First-principles data

Na<sub>3</sub>Pa<sub>2</sub>NbN<sub>6</sub> (No. 12)
functional: r2SCAN
E_above_hull: 29 meV/atom
E<sub>coh</sub>: 5.52 eV atom⁻¹
ρ<sub>calc</sub>: 6.86 g/cm³
ΔH<sub>f</sub> (incl. SOC): -1.278 eV atom⁻¹

TlCuGaF<sub>6</sub> (No. 5)
functional: r2SCAN
E_above_hull: 31 meV/atom
E<sub>coh</sub>: 3.90 eV atom⁻¹
ρ<sub>calc</sub>: 5.17 g/cm³
ΔH<sub>f</sub> (incl. SOC): -2.314 eV atom⁻¹

Rb<sub>2</sub>Ni<sub>2</sub>CoS<sub>4</sub> (No. 69)
functional: r2SCAN
E_above_hull: 24 meV/atom
E<sub>coh</sub>: 3.88 eV atom⁻¹
ρ<sub>calc</sub>: 3.92 g/cm³

magnesium sulfate (No. 31)
functional: r2SCAN
E_above_hull: 27 meV/atom
E<sub>coh</sub>: 4.77 eV atom⁻¹
ρ<sub>calc</sub>: 3.11 g/cm³
lab value: MgSO4 (orthorhombic): density = 2.93 g/cm³ (observed density); MgSO4 (phase not stated): cohesive energy = 2708.1 kJ/mol (298.15 K, atomisation enthalpy at 298 K)

Tl<sub>2</sub>Ba<sub>4</sub>O<sub>6</sub>(CO<sub>3</sub>) (No. 8)
functional: r2SCAN
E_above_hull: 0.0 meV/atom
E<sub>coh</sub>: 4.96 eV atom⁻¹
ρ<sub>calc</sub>: 6.64 g/cm³
ΔH<sub>f</sub> (incl. SOC): -2.111 eV atom⁻¹

TlCuRuCl<sub>6</sub> (No. 4)
functional: r2SCAN+rVV10
E_above_hull: 47 meV/atom
E<sub>coh</sub>: 3.22 eV atom⁻¹
ρ<sub>calc</sub>: 4.36 g/cm³
ΔH<sub>f</sub> (incl. SOC): -0.866 eV atom⁻¹

RbKMnF4 (I4mm)
functional: r2SCAN+U
E_above_hull: 9 meV/atom
ρ<sub>calc</sub>: 3.54 g/cm³

Cs2Cu(SO4)2·6H2O (P21/c)
functional: r2SCAN
E_above_hull: 0.0 meV/atom
E<sub>coh</sub>: 3.87 eV atom⁻¹
ρ<sub>calc</sub>: 2.88 g/cm³

Tl<sub>2</sub>Ag<sub>2</sub>HgF<sub>6</sub> (No. 12)
functional: r2SCAN
E_above_hull: 56 meV/atom
E<sub>coh</sub>: 2.95 eV atom⁻¹
ρ<sub>calc</sub>: 8.10 g/cm³
ΔH<sub>f</sub> (incl. SOC): -1.489 eV atom⁻¹

Na<sub>3</sub>IBr<sub>2</sub> (No. 71)
functional: r2SCAN+rVV10
E_above_hull: 13 meV/atom
E<sub>coh</sub>: 2.98 eV atom⁻¹
ρ<sub>calc</sub>: 3.51 g/cm³
ΔH<sub>f</sub> (incl. SOC): -1.671 eV atom⁻¹

Cs<sub>3</sub>Tb<sub>3</sub>PuS<sub>8</sub> (No. 166)
functional: r2SCAN+rVV10
remark: 4f levels left out
E_above_hull: 9 meV/atom
ρ<sub>calc</sub>: 4.99 g/cm³
net magnetic moment excluding 4f moments: 4 μB per formula unit

ScInSe<sub>2</sub> (No. 166)
functional: r2SCAN+rVV10
E_above_hull: 36 meV/atom
E<sub>coh</sub>: 4.43 eV atom⁻¹
ρ<sub>calc</sub>: 5.27 g/cm³

Rb4K2In2O5 (C2/m)
functional: r2SCAN
E_above_hull: 8 meV/atom
E<sub>coh</sub>: 3.22 eV atom⁻¹
ρ<sub>calc</sub>: 4.25 g/cm³

Li<sub>2</sub>MoO<sub>3</sub>(TeO<sub>3</sub>) (No. 14)
functional: r2SCAN
E_above_hull: 10 meV/atom
E<sub>coh</sub>: 4.74 eV atom⁻¹
ρ<sub>calc</sub>: 4.53 g/cm³
ΔH<sub>f</sub> (incl. SOC): -1.927 eV atom⁻¹
lab value: density = 4.548 g/cm³ (X-ray density, X-ray structure determination)

NaPuO(AsO4) (C2/c)
functional: r2SCAN+U
E_above_hull: 49 meV/atom
ρ<sub>calc</sub>: 5.73 g/cm³

Na<sub>2</sub>Ti<sub>3</sub>Cl<sub>8</sub> (No. 12)
functional: r2SCAN+U
E_above_hull: 3 meV/atom
ρ<sub>calc</sub>: 2.47 g/cm³

RbCoInF<sub>6</sub> (No. 15)
functional: r2SCAN+U
E_above_hull: 33 meV/atom
ρ<sub>calc</sub>: 3.98 g/cm³

Na4Ac3NpS8 (R-3m)
functional: r2SCAN+rVV10
E_above_hull: 14 meV/atom
E<sub>coh</sub>: 4.89 eV atom⁻¹
ρ<sub>calc</sub>: 5.03 g/cm³
ΔH<sub>f</sub> (incl. SOC): -2.020 eV atom⁻¹

K<sub>4</sub>U<sub>3</sub>TiO<sub>12</sub> (No. 139)
functional: r2SCAN+U
E_above_hull: 52 meV/atom
ρ<sub>calc</sub>: 6.22 g/cm³

Rb<sub>2</sub>BaNpO<sub>5</sub> (No. 71)
functional: r2SCAN
E_above_hull: 2 meV/atom
E<sub>coh</sub>: 5.19 eV atom⁻¹
ρ<sub>calc</sub>: 5.97 g/cm³
ΔH<sub>f</sub> (incl. SOC): -2.762 eV atom⁻¹

Li<sub>2</sub>CaNpBr<sub>8</sub> (No. 2)
functional: r2SCAN+rVV10
E_above_hull: 42 meV/atom
E<sub>coh</sub>: 3.66 eV atom⁻¹
ρ<sub>calc</sub>: 4.20 g/cm³
ΔH<sub>f</sub> (incl. SOC): -1.800 eV atom⁻¹

C<sub>5</sub>H<sub>5</sub>N<sub>9</sub>O<sub>6</sub> (No. 2)
functional: r2SCAN+rVV10
E_above_hull: 607 meV/atom
E<sub>coh</sub>: 4.47 eV atom⁻¹
ρ<sub>calc</sub>: 1.88 g/cm³

BaNbO<sub>3</sub> (No. 194)
functional: r2SCAN
E_above_hull: 79 meV/atom
E<sub>coh</sub>: 6.44 eV atom⁻¹
ρ<sub>calc</sub>: 6.35 g/cm³

URb2I2Cl4 (I4/mmm)
functional: r2SCAN+U
E_above_hull: 15 meV/atom
ρ<sub>calc</sub>: 3.91 g/cm³

silver hexathiohypodiphosphate (No. 19)
functional: r2SCAN
E_above_hull: 0.0 meV/atom
E<sub>coh</sub>: 3.26 eV atom⁻¹
ρ<sub>calc</sub>: 4.60 g/cm³

K<sub>2</sub>CuF<sub>5</sub> (No. 123)
functional: r2SCAN
E_above_hull: 16 meV/atom
E<sub>coh</sub>: 3.69 eV atom⁻¹
ρ<sub>calc</sub>: 3.01 g/cm³

K<sub>3</sub>FeS<sub>3</sub> (No. 14)
functional: r2SCAN+rVV10
E_above_hull: 0.0 meV/atom
E<sub>coh</sub>: 3.62 eV atom⁻¹
ρ<sub>calc</sub>: 2.39 g/cm³

Cs<sub>4</sub>ZrO<sub>4</sub> (No. 14)
functional: r2SCAN+rVV10
E_above_hull: 0.0 meV/atom
E<sub>coh</sub>: 4.54 eV atom⁻¹
ρ<sub>calc</sub>: 4.95 g/cm³

Dy<sub>5</sub>V<sub>2</sub>O<sub>12</sub> (No. 2)
functional: r2SCAN+U
remark: 4f levels left out
E_above_hull: 8 meV/atom
ρ<sub>calc</sub>: 7.63 g/cm³
net magnetic moment excluding 4f moments: 0.00 μB per formula unit

Ag3P11 (Cm)
functional: r2SCAN
E_above_hull: 0.0 meV/atom
E<sub>coh</sub>: 3.33 eV atom⁻¹
ρ<sub>calc</sub>: 3.84 g/cm³
lab value: density = 3.88 g/cm³ (monoclinic, X-ray density, X-ray diffraction)

GaAlSe<sub>2</sub> (No. 140)
functional: r2SCAN
E_above_hull: 127 meV/atom
E<sub>coh</sub>: 3.55 eV atom⁻¹
ρ<sub>calc</sub>: 4.43 g/cm³

K<sub>4</sub>CrBr<sub>6</sub> (No. 15)
functional: r2SCAN+U+rVV10
E_above_hull: 3 meV/atom
ρ<sub>calc</sub>: 3.29 g/cm³